Simulation summary

crystal  space group  case  theory  remark  result
RuAl$_{12}$  Im-3, no. 204  neutral antisite Ru on the Al sublattice (RuAl), cell size N$_{atoms}$ = 26  HISS  -  N(E) within ~0.4 eV of E$_F$ 0.266 states/eV per atom
P41212 Ti5Si4(100) on Fm-3m Li2S(111)  -  -  r2SCAN+rVV10 with HSE06 band edges  this method failed a lab check: a barrier's change between two metals on one substrate  barrier height Φ$_{Bn}$ 1.18 eV; barrier height Φ$_{Bp}$ 3.14 eV
CaZnGe  P6$_3$/mmc, no. 194  -  r2SCAN  -  formation energy per atom -0.63 eV per atom
RbAuPuS$_3$  Cmcm, no. 63  -  r2SCAN+rVV10  -  energy offset ΔE to the next same-spin valence band 0.26 eV